Computed values

- Ti₆N (P-31m): DFT-PBEsol (remark: doubtful) intrinsic resistivity at 300 K 117 uOhm cm
- V₄Nb (R-3m): DFT-r2SCAN (remark: doubtful) intrinsic resistivity at 300 K 55 uOhm cm
- Hf3ZnAl2 (P4/mmm): DFT-PBEsol intrinsic resistivity at 300 K 29 uOhm cm
- Ta₅Al₃C (P6₃/mcm): DFT-r2SCAN intrinsic resistivity at 300 K 47 uOhm cm